Computed values

Q: What does r2SCAN+rVV10 give for Ba2ScInS5 [Cmc21] (at 300 K)?
A: The frequency below which heat is carried in 100 nm grains (50%) is 51 cm-1 and the frequency below which heat is carried in 100 nm grains (90%) is 148 cm-1.

Task: estimate the r2SCAN result for Sr10Cu5W4MoO30 [I4/m, no. 87].
Answer: energy above hull 28 meV/atom, cohesive energy 5.69 eV/atom, density 6.71 g/cm³ and formation energy with spin-orbit coupling -2.480 eV/atom

Task: estimate the HSE06 result for LiLa2PdO6 [P21/c].
Answer: calculated least direct gap 0.48 eV

Task: estimate the r2SCAN result for Ba2SrSi6 [P6/mmm, no. 191].
Answer: volume 24 Å³ per atom